Calculated properties

We ran DFT (r2SCAN) on CaAg3Zn8 (P3m1) and found that its volume of the conventional unit cell (12 atoms) is 193.0 Å³.
When Ba2ErSbO6 (Fm-3m) is calculated with DFT (r2SCAN), the volume of the conventional unit cell (40 atoms) is 591.2 Å³.
We ran PET-MAD-S 1.6 (machine-learned potential) on Mo3Al (Immm) and found that its volume of the conventional unit cell is 123.7 Å³ and its number of formula units Z is 2.
We ran hybrid DFT (HSE06) on SrAuSb (F-43m) and found that its volume of the conventional unit cell is 343.9 Å³ and its number of atoms in the cell is 12.
We ran DFT-PBE on γ′-Fe4N and found that its volume of the conventional unit cell (Z = 1) is 54.54 Å³.
We ran DFT-PBEsol on MnHgCl2 (C2/m) and found that its volume of the conventional unit cell (Z = 2) is 203.8 Å³.
We ran HSE06+D3(BJ) on InSeI (C2/m) and found that its volume of the conventional unit cell (12 atoms) is 389.4 Å³.
When In2GeO2 (C2/c) is calculated with MACE-MPA-0 (machine-learned potential), the volume of the conventional unit cell is 404.9 Å³ and the number of atoms in the cell is 20.